We ran DFT (r2SCAN) on TbNi2Si2 (space group I4/mmm) and found that its unit cell volume (Z = 2) is 148.2 Å³.